Simulation summary

Ta2BaSe3S3 in Cm, no. 8; hybrid DFT (HSE06); unit cell volume 509.8 Å³; number of atoms in the cell 18; volume per atom 28.32 Å³
C2NF3 in P21/c, no. 14; HSE06+D3; volume of the conventional unit cell (24 atoms) 377.5 Å³